## tetragonal Al2InP3 [I-4m2, No. 119]
LDA results
cell volume V: 257.6 Å³
number of formula units Z: 2
volume per atom: 21.46 Å³

## orthorhombic Ag2MgS4Si [Pmn2_1, No. 31]
GGA-PBEsol results
cell volume V (16 atoms): 336.2 Å³

## tetragonal CoCuPt2 [P4/mmm, No. 123]
EAM (force field) results
cell volume V: 51.41 Å³
number of formula units Z: 1
volume per atom: 12.85 Å³

## tetragonal CaLa2NSn [P4/mmm, No. 123]
GGA-PBEsol results
cell volume V: 123.8 Å³
number of atoms in the cell: 5

## Mg4Pt3In [P4/mmm]
GGA-PBEsol results
cell volume V: 133.3 Å³
number of formula units Z: 1

## cubic MgNbNiZn [F-43m, No. 216]
GGA-PBEsol results
cell volume V: 234.4 Å³
number of atoms in the cell: 16
volume per atom: 14.65 Å³

## cubic Mo5Ta7W4 [P-43m, No. 215]
MS2 results
cell volume V (Z = 1): 260.7 Å³

## tetragonal Co4TaTi3 [P4/mmm, No. 123]
optPBE-vdW results
cell volume V: 106.9 Å³
number of atoms in the cell: 8